crystal  space group  theory  remark  result
IrRh₃Al₁₂  Imm2, #44  SOGGA11  -  volume of the conventional unit cell 497.5 Å³; number of atoms in the cell 32
double perovskite Ba₂CaTeO₆  -  HSE06  -  volume of the conventional unit cell (40 atoms) 593.2 Å³; volume per atom 14.83 Å³
CsMgP  P4/nmm, #129  r2SCAN+rVV10  -  volume of the conventional unit cell 170.5 Å³; number of formula units Z 2; volume per atom 28.41 Å³
Sn₂(BF₄)F₃  Pnma, #62  r2SCAN+rVV10  -  volume of the conventional unit cell (Z = 4) 610.0 Å³
InGa₅Sb₆  P3m1, #156  LDA  -  volume of the conventional unit cell 345.3 Å³; number of atoms in the cell 12; volume per atom 28.78 Å³
beta-BiF₃  -  PBEsol  -  volume of the conventional unit cell (Z = 4) 213.0 Å³; volume per atom 13.32 Å³
ZrVAl₂  I4/mmm, #139  PBEsol  -  volume of the conventional unit cell (Z = 2) 130.8 Å³; volume per atom 16.35 Å³
GaAlO₃  P6₃/mmc, #194  r2SCAN  -  volume of the conventional unit cell (10 atoms) 95.00 Å³
KNa₂Sb  Fm3̄m, #225  HSE12  -  volume of the conventional unit cell 459.6 Å³; number of formula units Z 4
C₁₄H₁₈Ag₂Cl₄N₂  C2/m, #12  r2SCAN+D3(BJ)  -  volume of the conventional unit cell 884.5 Å³; number of atoms in the cell 80
NaIn₃  Pm3̄m, #221  PBEsol  -  volume of the conventional unit cell 98.50 Å³; number of formula units Z 1
ZrNbAs  Pnma, #62  r2SCAN  -  volume of the conventional unit cell 219.2 Å³; number of atoms in the cell 12; volume per atom 18.27 Å³
Pt₂GeSi  Pmn2₁, #31  PET-MAD-S 1.6 (machine-learned potential)  -  volume of the conventional unit cell 126.3 Å³; number of formula units Z 2
CuInSiSe₄  C2, #5  PET-OMAD-S (machine-learned potential)  -  volume of the conventional unit cell (14 atoms) 342.0 Å³; volume per atom 24.43 Å³
BaSrTi2O6  Pm  rigid-ion Morse (force field)  doubtful  volume of the conventional unit cell (10 atoms) 124.5 Å³
MoVN₂  P4/mmm, #123  PBE  -  volume of the conventional unit cell (4 atoms) 38.10 Å³
Ta₃Nb₃C₂N₄  Cm, #8  PET-MAD-S 1.6 (machine-learned potential)  -  volume of the conventional unit cell 260.3 Å³; number of formula units Z 2
PdNi₂Si₃  P4mm, #99  MACE-MPA-0 (machine-learned potential)  -  volume of the conventional unit cell (12 atoms) 149.1 Å³
ordered GaSe₀.₇₅S₀.₂₅  Pm, #6  r2SCAN+D3(BJ)  -  volume of the conventional unit cell 190.5 Å³; number of atoms in the cell 8; volume per atom 23.81 Å³
AgNbS₃  R3c, #161  PBEsol  -  volume of the conventional unit cell (hexagonal axes) 588.7 Å³; number of formula units Z 6
YCu2GeSi  I4mm  HSE12s  -  volume of the conventional unit cell (10 atoms) 163.7 Å³; volume per atom 16.37 Å³
Li2TeCl6  P-31m  rev-vdW-DF2  -  volume of the conventional unit cell (Z = 1) 210.6 Å³; volume per atom 23.40 Å³
maleevite (BaSi₂B₂O₈)  -  r2SCAN  -  volume of the conventional unit cell 606.8 Å³; number of atoms in the cell 52
Ag₂ZnSiTeS₃  P1, #1  r2SCAN+rVV10  -  volume of the conventional unit cell 178.6 Å³; number of formula units Z 1